Calculated properties

According to r2SCAN+rVV10, Sr4UN4 [C2/m, monoclinic] has a total magnetic moment of 0.00 μB/formula unit.
At the DFT (r2SCAN) level, Mg2Ge2As3P [C2] shows a magnetic moment of 0.00 μB/formula unit.
According to DFT (r2SCAN), PbNiF6 [Fm-3m] has a net magnetic moment of 0.00 μB per formula unit.
According to r2SCAN+rVV10, Y2MnRe3Al4C2 [Fmmm] (remark: another spin order may be lower) has a net moment of 1.40 μB/formula unit.
According to r2SCAN+U+rVV10, cupromolybdite (Cu3Mo2O9) has a magnetic moment of 0.00 μB per formula unit.
According to r2SCAN+rVV10, Li6Ba2Au [Cmcm, orthorhombic] (remark: the magnetic order is undecided) has a total magnetic moment of 0.2 μB/formula unit.
At the DFT-PBE level, Ca2MgCd [Fm-3m] shows a magnetic moment of 0.00 μB/formula unit.
At the r2SCAN+SOC level, LiBa2TiO6 [Fm-3m, cubic] (remark: another spin order may be lower) shows a net moment m per formula unit of 2.99 μB.
At the MGGAC level, Co6RhNi [Pmm2, orthorhombic] (remark: another spin order may be lower) shows a total magnetic moment of 12.33 μB per formula unit.
At the WC level, W3Cr3C2N4 [P3m1, trigonal] (remark: another spin order may be lower) shows a magnetic moment of 5.92 μB/formula unit.
At the DFT-PBE level, RbTa2Se4 [P-6m2, hexagonal] shows a magnetic moment per formula unit of 0.00 μB.
At the r2SCAN+U level, Tl2MnVI6 [R-3, rhombohedral] shows a net moment m per formula unit of 8.0 μB.
According to DFT (LDA), MnCoTe [F-43m] has a total spin moment of 4.00 μB per formula unit.
According to DFT (r2SCAN), Ca2Y [P-3m1, trigonal] (remark: the magnetic order is undecided) has a net moment of 0.00 μB/formula unit.
At the r2SCAN+rVV10 level, PdScAlTe5 [P2/m] shows a total magnetic moment of 0.00 μB/formula unit.
At the r2SCAN+U level, HgCrSiF6 [P4/m, tetragonal] shows a total magnetic moment of 0.00 μB/formula unit.